Task: estimate the mBEEF result for LiCuF₂ (#166).
Answer: cell volume (hexagonal axes) 128.2 Å³ and number of formula units Z 3

Q: What does DFT (r2SCAN) give for SbF₃ (#40)?
A: The cell volume is 262.6 Å³ and the number of atoms in the cell is 16.

Task: estimate the r2SCAN+U result for KSr2UO5 (Immm).
Answer: unit cell volume (Z = 2) 322.4 Å³ and volume per atom 17.91 Å³

Task: estimate the PET-OMAD-S (machine-learned potential) result for KYCu10 (P6/mmm).
Answer: cell volume 176.4 Å³ and number of formula units Z 1

Task: estimate the r2SCAN+D3(BJ) result for CdIn₂SnO₆ (#187).
Answer: conventional cell volume 136.2 Å³ and number of formula units Z 1

Q: What does DFT (r2SCAN) give for Li₅Pt₂Ge₄ (#164)?
A: The unit cell volume (11 atoms) is 168.6 Å³.

Q: What does PET-OMAD-S (machine-learned potential) give for Cd2GeSiAs4 (I-4)?
A: The volume of the conventional unit cell is 390.0 Å³ and the number of atoms in the cell is 16.

Task: estimate the DFT (r2SCAN) result for LaYGa₂ (#38).
Answer: conventional cell volume 209.4 Å³ and number of formula units Z 2